Computed values

With DFT (r2SCAN), we obtain for PtP2 (platinum phosphide) (space group Pnnm) a formation energy relative to the convex hull of 40 meV/atom, a cohesive energy of the solid of 4.90 eV per atom, a theoretical density of 8.86 g/cm³ and a formation energy per atom including spin-orbit coupling of -0.755 eV per atom. Experimentally, PtP2 (Pa-3) has a density of 9.01 g/cm³ (298 K).

With r2SCAN+rVV10, we obtain for RbKSe2 (space group P-62m) a formation energy relative to the convex hull of 22 meV/atom, a cohesive energy of the solid of 2.88 eV per atom and a theoretical density of 3.25 g/cm³.

With DFT (r2SCAN), we obtain for TlBeScS3 (thallium beryllium scandium sulfide) (space group Cmcm) a formation energy relative to the convex hull of 37 meV/atom, a cohesive energy of the solid of 4.56 eV per atom, a theoretical density of 4.54 g/cm³ and a formation energy per atom including spin-orbit coupling of -1.405 eV per atom.

Calculations on RbNd2CuSeS3 (space group Cmcm) with r2SCAN+rVV10 (remark: 4f levels left out) yield a formation energy relative to the convex hull of 3 meV/atom and a theoretical density of 4.97 g/cm³.